We ran r2SCAN+rVV10 with HSE06 band edges on N on Te's site in Sr3Te2S in I4/mmm and found that its zero phonon line (electron capture at charge 0) is 1.43 eV, its relaxation energy (electron capture at charge 0) is 0.72 eV, its mean phonon energy (electron capture at charge 0) is 16 meV, its lower bound on the Huang Rhys factor (electron capture at charge 0) is 46.1, its classical barrier to nonradiative capture (electron capture at charge 0) is 0.17 eV and its emission peak if radiative (electron capture at charge 0) is 0.70 eV.
When P vacancy in In7AlP8 in F-43m (site 16e at 0.88 0.88 0.88) is calculated with r2SCAN+rVV10 with HSE06 band edges, the zero phonon line (hole capture at charge 0) is 1.05 eV, the relaxation energy (hole capture at charge 0) is 0.29 eV, the mean phonon energy (hole capture at charge 0) is 19 meV, the lower bound on the Huang Rhys factor (hole capture at charge 0) is 15.3, the classical barrier to nonradiative capture (hole capture at charge 0) is 0.50 eV and the emission peak if radiative (hole capture at charge 0) is 0.76 eV.
When Ga_{Bi} in monoclinic Ca₂BiGaO₆ in #14 is calculated with r2SCAN with HSE06 band edges, the zero phonon line (hole capture at charge 0) is 1.44 eV, the relaxation energy (hole capture at charge 0) is 0.80 eV, the classical barrier to nonradiative capture (hole capture at charge 0) is 0.13 eV and the emission peak if radiative (hole capture at charge 0) is 0.64 eV.
We ran r2SCAN with HSE06 band edges on Co on Ti's site in TiSiO4 in F-43m and found that its zero phonon line (hole capture at charge -1) is 3.01 eV, its relaxation energy (hole capture at charge -1) is 0.79 eV, its mean phonon energy (hole capture at charge -1) is 106 meV, its classical barrier to nonradiative capture (hole capture at charge -1) is 1.55 eV, its emission peak if radiative (hole capture at charge -1) is 2.22 eV and its emission width at 300 K (hole capture at charge -1) is 0.70 eV.
When K_{Ba} in hexagonal Ba₃Te₂O₉ in #194 (crystallographic site 4f, x/a = 1/3, y/b = 2/3, z/c = 0.56) is calculated with r2SCAN with HSE06 band edges (remark: further charges may be stable), the zero phonon line (electron capture at charge 0) is 3.64 eV, the relaxation energy (electron capture at charge 0) is 1.23 eV, the mean phonon energy (electron capture at charge 0) is 53 meV, the lower bound on the Huang Rhys factor (electron capture at charge 0) is 23.0, the classical barrier to nonradiative capture (electron capture at charge 0) is 1.18 eV and the emission peak if radiative (electron capture at charge 0) is 2.41 eV.
When Bi on Ir's site in BiGaIr2S6 in P21/m (site 2e at 0.46 0.25 0.35) is calculated with r2SCAN with HSE06 band edges (remark: further charges may be stable), the zero phonon line (electron capture at charge +1) is 1.01 eV, the relaxation energy (electron capture at charge +1) is 0.15 eV, the mean phonon energy (electron capture at charge +1) is 32 meV, the lower bound on the Huang Rhys factor (electron capture at charge +1) is 4.6, the classical barrier to nonradiative capture (electron capture at charge +1) is 1.26 eV and the emission peak if radiative (electron capture at charge +1) is 0.86 eV.
We ran r2SCAN with HSE06 band edges on interstitial O in SbP5O14 in Pnma and found that its zero phonon line (electron capture at charge 0) is 4.39 eV, its relaxation energy (electron capture at charge 0) is 4.17 eV, its mean phonon energy (electron capture at charge 0) is 66 meV, its lower bound on the Huang Rhys factor (electron capture at charge 0) is 63.5 and its classical barrier to nonradiative capture (electron capture at charge 0) is 0.00 eV.
When V_{F} in orthorhombic YOF in #62 is calculated with r2SCAN with HSE06 band edges (remark: further charges may be stable), the zero phonon line (hole capture at charge 0) is 4.40 eV.
When interstitial Ti in 4H-SiC in P63mc is calculated with DFT-HSE06, the zero phonon line (hole capture at charge +1) is 1.89 eV, the relaxation energy (hole capture at charge +1) is 0.33 eV, the mean phonon energy (hole capture at charge +1) is 92 meV, the lower bound on the Huang Rhys factor (hole capture at charge +1) is 3.6, the classical barrier to nonradiative capture (hole capture at charge +1) is 1.84 eV and the emission peak if radiative (hole capture at charge +1) is 1.56 eV.
We ran r2SCAN with HSE06 band edges on Cl_{O} in rhombohedral K₂Ge(IO₃)₆ in #148 (18f site at (0.05, 0.57, 0.36)) (remark: further charges may be stable) and found that its zero phonon line (hole capture at charge -1) is 2.86 eV, its relaxation energy (hole capture at charge -1) is 1.03 eV, its mean phonon energy (hole capture at charge -1) is 42 meV, its lower bound on the Huang Rhys factor (hole capture at charge -1) is 24.5, its classical barrier to nonradiative capture (hole capture at charge -1) is 0.81 eV and its emission peak if radiative (hole capture at charge -1) is 1.83 eV.
We ran r2SCAN+rVV10 with HSE06 band edges on interstitial Te in Cd3BeTe4 in I-42m and found that its zero phonon line (electron capture at charge +1) is 1.75 eV, its relaxation energy (electron capture at charge +1) is 0.19 eV, its mean phonon energy (electron capture at charge +1) is 23 meV, its lower bound on the Huang Rhys factor (electron capture at charge +1) is 8.2, its classical barrier to nonradiative capture (electron capture at charge +1) is 3.15 eV and its emission peak if radiative (electron capture at charge +1) is 1.56 eV.
We ran r2SCAN with HSE06 band edges on Mg_{V} in brannerite-type MgV₂O₆ in #12 and found that its zero phonon line (hole capture at charge -1) is 2.51 eV.
We ran r2SCAN with HSE06 band edges on S vacancy in Dy2OS2 in P21/c (site 4e at 0.42 0.22 0.47) (remark: further charges may be stable) and found that its zero phonon line (hole capture at charge +1) is 2.12 eV, its relaxation energy (hole capture at charge +1) is 0.62 eV, its mean phonon energy (hole capture at charge +1) is 27 meV, its lower bound on the Huang Rhys factor (hole capture at charge +1) is 22.7, its classical barrier to nonradiative capture (hole capture at charge +1) is 0.91 eV and its emission peak if radiative (hole capture at charge +1) is 1.50 eV.
We ran r2SCAN+rVV10 with HSE06 band edges on Zr on Pr's site in PrOBr in P4/nmm and found that its zero phonon line (hole capture at charge 0) is 4.04 eV, its relaxation energy (hole capture at charge 0) is 0.64 eV, its mean phonon energy (hole capture at charge 0) is 59 meV, its lower bound on the Huang Rhys factor (hole capture at charge 0) is 10.9, its classical barrier to nonradiative capture (hole capture at charge 0) is 4.50 eV and its emission peak if radiative (hole capture at charge 0) is 3.40 eV.
When Zr_{Y} in monoclinic YMo₂SbO₉ in #15 (4e (0, 0.67, 0.25)) is calculated with r2SCAN with HSE06 band edges (remark: further charges may be stable), the zero phonon line (hole capture at charge 0) is 3.00 eV, the relaxation energy (hole capture at charge 0) is 1.01 eV, the mean phonon energy (hole capture at charge 0) is 77 meV, the lower bound on the Huang Rhys factor (hole capture at charge 0) is 13.1, the classical barrier to nonradiative capture (hole capture at charge 0) is 0.97 eV and the emission peak if radiative (hole capture at charge 0) is 1.99 eV.
When Fe_{Bi} in monoclinic LaBiO₄ in #15 is calculated with r2SCAN with HSE06 band edges (remark: further charges may be stable), the zero phonon line (hole capture at charge 0) is 1.43 eV, the relaxation energy (hole capture at charge 0) is 0.81 eV, the mean phonon energy (hole capture at charge 0) is 19 meV, the lower bound on the Huang Rhys factor (hole capture at charge 0) is 42.1, the classical barrier to nonradiative capture (hole capture at charge 0) is 0.12 eV and the emission peak if radiative (hole capture at charge 0) is 0.62 eV.